Simulation summary

Compound & Symmetry & Case & Method & Tensile surface stress averaged over directions [N/m] \\
\hline
(110) YVO$_2$(SeO$_3$)$_2$ surface & Aem2 & top layer O, then O and O & r²SCAN & 0.0 \\
(100) YMg$_2$Co surface & P-1 & top layer Mg, then Y & r²SCAN & 0.5 \\
(111) CsCl-type LaAg surface & Pm-3m & top layer a half-occupied layer of Ag, then La & r²SCAN & 1.2 \\
(11-1) RbMnF$_4$·H$_2$O surface & C2/c & top layer H, then Rb & r2SCAN+U & 0.2 \\